DFT results

HfCr3Ge2 in P63/mmc, no. 194
functional: DFT (r2SCAN)
unscreened plasma frequency: 1.80 eV
√⟨v_F²⟩: 2.14 ×10⁵ m/s
product of electrical resistivity ρ and carrier mean free path λ: 36.5 ×10⁻¹⁶ Ω m²
degree of transport spin polarisation: -100 %

Sc3Au3Sb4 in I-43d, no. 220
functional: DFT (r2SCAN)
computed lowest direct energy gap with spin–orbit effects: 0.72 eV